Crystal & Space group & Theory & Remark & Result \\
\hline
Ni$_8$InSn$_8$O$_3$(BO$_3$)$_{15}$ & R3 & r²SCAN+U & the magnetic order is undecided & net magnetic moment 0.00 μB per formula unit \\
Ni2Ga2O5 & P4/mmm & r²SCAN+U & the magnetic order is undecided & magnetic moment 0.00 μB/formula unit \\